{"compound": "hexagonal BaSnSi3O9", "space_group": "#188", "system": "V_Si", "method": "r2SCAN with HSE06 band edges", "transition level above valence band (-1/-2) [eV]": 3.09, "transition level below conduction band (-1/-2) [eV]": 2.71, "transition level above valence band (-2/-3) [eV]": 4.47, "transition level below conduction band (-2/-3) [eV]": 1.33, "transition level above valence band (-3/-4) [eV]": 4.88, "transition level below conduction band (-3/-4) [eV]": 0.92}
{"compound": "rhombohedral BiAsSe3", "space_group": "#160", "system": "V_Se, Wyckoff site 3a, x = 0, y = 0, z = 0.82", "method": "HSE06", "remark": "further charges may be stable", "transition level above valence band (+2/+1) [eV]": 0.77, "transition level below conduction band (+2/+1) [eV]": 0.00, "transition level above valence band (+1/0) [eV]": 0.77, "transition level below conduction band (+1/0) [eV]": 0.00}
{"compound": "amorphous La18.18Si18.18O63.64", "system": "C_i, averaged over sites", "method": "HSE06", "remark": "this method failed its lab check; a learned potential made the glass", "transition level above valence band (+2/-2) [eV]": 3.61, "transition level below conduction band (+2/-2) [eV]": 2.22}
{"compound": "ferroelectric orthorhombic HfO2", "system": "Mo_Hf", "method": "HSE06", "transition level above valence band (-1/-2) [eV]": 5.30, "transition level below conduction band (-1/-2) [eV]": 0.78, "transition level above valence band (-2/-3) [eV]": 5.42, "transition level below conduction band (-2/-3) [eV]": 0.66, "transition level above valence band (-3/-4) [eV]": 5.46, "transition level below conduction band (-3/-4) [eV]": 0.62}
{"compound": "orthorhombic La2CuGaSe5", "space_group": "#36", "system": "Ga_Cu", "method": "HSE06", "remark": "further charges may be stable", "transition level above valence band (+2/+1) [eV]": 1.04, "transition level below conduction band (+2/+1) [eV]": 0.37, "transition level above valence band (+1/0) [eV]": 1.21, "transition level below conduction band (+1/0) [eV]": 0.19}
{"compound": "cubic Y2O3", "space_group": "#206", "system": "F_O", "method": "HSE06", "transition level above valence band (+1/-1) [eV]": 5.08, "transition level below conduction band (+1/-1) [eV]": 0.57}
{"compound": "monoclinic Sr3Al2P4", "space_group": "#15", "system": "H_i", "method": "r2SCAN with HSE06 band edges", "transition level above valence band (+1/-1) [eV]": 1.37, "transition level below conduction band (+1/-1) [eV]": 0.60}
{"compound": "lisiguangite (BiCuPtS3)", "system": "Cu_Pt", "method": "r2SCAN with HSE06 band edges", "remark": "further charges may be stable", "transition level above valence band (0/-1) [eV]": 0.95, "transition level below conduction band (0/-1) [eV]": 0.33}
{"compound": "BeGeN2", "space_group": "I-42d", "system": "N vacancy", "method": "DD-RSH-CAM", "remark": "further charges may be stable", "transition level above valence band (+3/+1) [eV]": 0.49, "transition level below conduction band (+3/+1) [eV]": 4.65, "transition level above valence band (+1/0) [eV]": 3.69, "transition level below conduction band (+1/0) [eV]": 1.44, "transition level above valence band (0/-1) [eV]": 4.35, "transition level below conduction band (0/-1) [eV]": 0.79}
{"compound": "cubic Ca6SnO8", "space_group": "#225", "system": "Sn_Ca", "method": "r2SCAN with HSE06 band edges", "remark": "further charges may be stable", "transition level above valence band (+2/0) [eV]": 3.26, "transition level below conduction band (+2/0) [eV]": 1.65}
{"compound": "monoclinic Sc2GeTe4", "space_group": "#12", "system": "Sc_Ge", "method": "r2SCAN+rVV10 with HSE06 band edges", "transition level above valence band (+1/0) [eV]": 0.80, "transition level below conduction band (+1/0) [eV]": 0.00}
{"compound": "cubic ordered Mg0.75Zn0.25Te", "space_group": "#215", "system": "Li_Zn", "method": "r2SCAN+rVV10 with HSE06 band edges", "remark": "further charges may be stable", "transition level above valence band (0/-1) [eV]": 0.48, "transition level below conduction band (0/-1) [eV]": 2.34}
{"compound": "monoclinic ordered AgAlTe0.5Se1.5", "space_group": "#5", "system": "N_Se, 2b (0, 0.74, 0.5)", "method": "r2SCAN+rVV10 with HSE06 band edges", "transition level above valence band (0/-1) [eV]": 0.09, "transition level below conduction band (0/-1) [eV]": 2.10}
{"compound": "β-Ga2O3", "system": "nearest-neighbor C_O–Ti_Ga pair", "method": "PBE0", "remark": "the host may rearrange around C_O–Ti_Ga(+5); C_O–Ti_Ga(+5) may not be converged", "transition level above valence band (+5/+3) [eV]": 2.13}
{"compound": "α-quartz SiO2", "space_group": "P3221", "system": "interstitial O", "method": "HSE06", "transition level above valence band (+1/0) [eV]": 1.12, "transition level below conduction band (+1/0) [eV]": 6.67, "transition level above valence band (0/-1) [eV]": 4.13, "transition level below conduction band (0/-1) [eV]": 3.65, "transition level above valence band (-1/-2) [eV]": 4.56, "transition level below conduction band (-1/-2) [eV]": 3.22}
{"compound": "monoclinic Ca3Al2P4", "space_group": "#15", "system": "Al_i", "method": "r2SCAN with HSE06 band edges", "transition level above valence band (+3/+2) [eV]": 1.00, "transition level below conduction band (+3/+2) [eV]": 0.93, "transition level above valence band (+2/+1) [eV]": 1.31, "transition level below conduction band (+2/+1) [eV]": 0.62, "transition level above valence band (+1/0) [eV]": 1.53, "transition level below conduction band (+1/0) [eV]": 0.40}
{"compound": "Pb2SmAl3O8", "space_group": "Pn-3m", "system": "lead-on-samarium antisite", "method": "r2SCAN with HSE06 band edges", "remark": "The perfect crystal gains by a distortion that a defect or a carrier set off in another calculation, so it is probably unstable at 0 K, and these numbers are for the undistorted form; 4f levels left out", "transition level above valence band (0/-1) [eV]": 1.73, "transition level below conduction band (0/-1) [eV]": 2.34}
{"compound": "tetragonal BaTiO3", "space_group": "P4mm", "system": "interstitial Ti", "method": "r2SCAN with HSE06 band edges", "remark": "further charges may be stable; By its imaginary polar vibration the perfect crystal would distort at 0 K, and these numbers are for the undistorted form", "transition level above valence band (+4/+3) [eV]": 2.33}
{"compound": "monoclinic SrCuSbOSe2", "space_group": "#11", "system": "H_i", "method": "r2SCAN with HSE06 band edges", "remark": "further charges may be stable", "transition level above valence band (+1/-1) [eV]": 1.24, "transition level below conduction band (+1/-1) [eV]": 0.62}
{"compound": "tetragonal ordered MgTe0.5Se0.5", "space_group": "#122", "system": "V_Te", "method": "r2SCAN+rVV10 with HSE06 band edges", "remark": "further charges may be stable", "transition level above valence band (+2/0) [eV]": 1.71, "transition level below conduction band (+2/0) [eV]": 1.56, "transition level above valence band (0/-1) [eV]": 3.06, "transition level below conduction band (0/-1) [eV]": 0.21}
{"compound": "cubic ZrOS", "system": "Al_Zr", "method": "HSE06", "remark": "further charges may be stable", "transition level above valence band (0/-1) [eV]": 0.55, "transition level below conduction band (0/-1) [eV]": 2.99}
{"compound": "SrYAuSe3", "space_group": "Pnma", "system": "Se vacancy, site 4c at 0.24 0.25 0.34", "method": "r2SCAN+rVV10 with HSE06 band edges", "remark": "further charges may be stable", "transition level above valence band (0/-2) [eV]": 1.68, "transition level below conduction band (0/-2) [eV]": 0.36}
{"compound": "cubic ordered In0.875Al0.125P", "space_group": "#216", "system": "O_P, crystallographic site 16e, x/a = 0.88, y/b = 0.88, z/c = 0.88", "method": "r2SCAN+rVV10 with HSE06 band edges", "transition level above valence band (+1/0) [eV]": 1.19, "transition level below conduction band (+1/0) [eV]": 0.51, "transition level above valence band (0/-1) [eV]": 1.51, "transition level below conduction band (0/-1) [eV]": 0.18}
{"compound": "monoclinic Li3SbO4", "space_group": "#13", "system": "Li_Sb", "method": "r2SCAN with HSE06 band edges", "transition level above valence band (-2/-3) [eV]": 3.02, "transition level below conduction band (-2/-3) [eV]": 2.13, "transition level above valence band (-3/-4) [eV]": 3.51, "transition level below conduction band (-3/-4) [eV]": 1.64}